Calculated properties

With r²SCAN, we obtain for hexagonal SrPtAl$_{9}$ [P6$_{3}$/mmc, no. 194] a ρλ along the worst axis of 26.7 ×10⁻¹⁶ Ω m².
With r²SCAN, we obtain for the (001) face of tetragonal Sr$_{2}$MgWO$_{6}$ [I4/m, no. 87] (top layer Sr$_{2}$O$_{2}$, then MgWO$_{4}$, from the bulk band edges) a surface electron affinity of 1.32 eV.
With r²SCAN, we obtain for YNbRh2Bi2 [Pmn21] a wavenumber of the highest-lying longitudinal polar phonon of 248 1/cm.
Calculations on monoclinic BaNiRuO$_{6}$ [C2, no. 5] with r²SCAN+U yield a 2p orbital population per O atom (occupied states) of 4.9 and a mean energy of the filled oxygen 2p states measured from the valence band edge of -3.03 eV.
Calculations on tetragonal Ni$_{6}$SiAs [P4/mmm, no. 123] with r²SCAN yield a mean atomic volume of 10.8 Å3/atom.
Calculations on trigonal InAlTeO$_{6}$ [P$\bar{3}$1c, no. 163] with r²SCAN yield a F$_{vib}$ including zero-point energy at 50 K of 80 meV/atom, a F$_{vib}$ including zero-point energy at 100 K of 79 meV/atom, a F$_{vib}$ including zero-point energy at 200 K of 73 meV/atom, a F$_{vib}$ including zero-point energy at 298 K of 60 meV/atom, a F$_{vib}$ including zero-point energy at 600 K of -11 meV/atom and a F$_{vib}$ including zero-point energy at 1000 K of -160 meV/atom.
With r²SCAN, we obtain for hexagonal SrFeAl$_{9}$ [P6$_{3}$/mmc, no. 194] a volume-normalised absorption cross-section of a small spherical particle in water over 400–700 nm of 9.1 μm²/μm³ and a volume-normalised absorption cross-section of a small spherical particle in water over 700–1350 nm of 3.4 μm²/μm³.
Calculations on the (100) face of cubic FeF$_{3}$ [Pm$\bar{3}$m, no. 221] (top layer a half-occupied layer of F, then FeF$_{2}$) with r²SCAN+U yield an occupied surface-state energy relative to the VBM of 1.22 eV, an E$_{CBM}$ − E$_{SS}$ (lowest unoccupied surface state) of 0.16 eV and a direction-averaged surface stress (tensile positive) of 0.5 N/m.